Simulation summary

bixbyite In2O3 in Ia-3 was studied in r²SCAN with the gap of HSE06, with independent particles, where its extinction coefficient κ of the film at a wavelength of 248 nm equals 0.38 and its n_film(248 nm) equals 2.16.

rhombohedral TiSHCl in R3m, no. 160 was studied in r²SCAN+D3(BJ), where its E_f equals -1.3 eV/atom.

Within r2SCAN, hexagonal SnPdY in P6̄2m, no. 189 is found to have a Vzz(Y) of 2.12 ×10²¹ V/m², an Y quadrupolar asymmetry parameter ηQ of 0.93, a Vzz(Pd) of 1.85 ×10²¹ V/m², a Pd quadrupolar asymmetry parameter ηQ of 0.46, an absolute value of eQV_zz/h at the palladium nucleus of 29.5 MHz and a highest NQR transition frequency for Pd of 8.52 MHz.

Within r2SCAN, orthorhombic Zn₅AuLa₂ in Cmcm, no. 63 is found to have a first-neighbor distance r(Zn–Zn) of 2.52 Å, a closest Au–Zn contact distance of 2.62 Å and a closest La–Zn contact distance of 3.15 Å.